First-principles data

formula; symmetry; theory; result
LiYSSe; R3m; MS1; "volume of the unit cell (hexagonal axes) 262.6 Å³; number of atoms in the cell 12"
FeNi₃As₂; P1̄; DFT (r2SCAN); "volume of the unit cell (12 atoms) 150.5 Å³; volume per atom 12.54 Å³"
Heusler Ni₂NbSn; -; DFT (r2SCAN); volume of the unit cell (Z = 4) 232.5 Å³
Nb₅Pb; P2/m; DFT (r2SCAN); volume of the unit cell (6 atoms) 113.2 Å³
rhombohedral SnTe; -; PET-OMat-S (machine-learned potential); "volume of the unit cell (hexagonal axes, Z = 3) 199.2 Å³; volume per atom 33.19 Å³"
Sc₃ZnC; Cmcm; MACE-MPA-0 (machine-learned potential); "volume of the unit cell (Z = 4) 359.3 Å³; volume per atom 17.97 Å³"
Ti₆Co₈Ni₈Ge₇; Fm3̄m; DFT-PBE; "volume of the unit cell (Z = 4) 1464 Å³; volume per atom 12.62 Å³"
MgIn₂As₂; R3̄m; DFT (r2SCAN); volume of the unit cell (hexagonal axes, 15 atoms) 373.3 Å³
Ga₂SeTe₂; R3̄m; PBE+D3(BJ); "volume of the unit cell (hexagonal axes) 363.8 Å³; number of atoms in the cell 15; volume per atom 24.25 Å³"
AgLi₂IrH₆; P3̄m1; vdW-DF2; volume of the unit cell (Z = 1) 116.6 Å³
wurtzite BN; -; PBEsol+D3(BJ); "volume of the unit cell 23.29 Å³; number of atoms in the cell 4"
KBa₄Zn₂Al₃Bi; P6̄m2; DFT-PBEsol; "volume of the unit cell 335.1 Å³; number of atoms in the cell 11; volume per atom 30.46 Å³"